Simulation summary

ordered Mg$_{0.2}$Zn$_{0.8}$Te$_{0.8}$Se$_{0.2}$ (I$\bar{4}$, tetragonal) was studied in r2SCAN, where its mean electronic relative permittivity equals 6.970 and its long-wavelength refractive index (mean over directions) equals 2.640.
Within r2SCAN, B$_6$P$_5$N (P$\bar{6}$2m, hexagonal) (remark: doubtful) is found to have a mean electronic relative permittivity of 11.15 and a long-wavelength refractive index (mean over directions) of 3.340.
Within r2SCAN, BaPbZr$_2$O$_6$ (Imm2, orthorhombic) is found to have a mean electronic relative permittivity of 4.978 and a long-wavelength refractive index (mean over directions) of 2.231.
Within r2SCAN, ZrSn$_7$O$_{16}$ (P1, triclinic) is found to have a mean electronic relative permittivity of 4.821 and a long-wavelength refractive index (mean over directions) of 2.196.